DFT results

In5CuS4Se4 [#111] was studied in DFT-PBEsol, where its frequency of the lowest Γ-point optical mode (negative values denote imaginary frequencies) equals 42.07 cm^-1, its Tr(κL)/3 at 300 K equals 3.087 W/m·K, its 300 K lattice thermal conductivity (LTC) transverse to the c axis equals 3.305 W/m·K, its c-axis lattice thermal conductivity at 300 K equals 2.649 W/m·K and its mean phonon thermal conductivity κph at 300 K, excluding phonon-isotope scattering equals 3.108 W/m·K.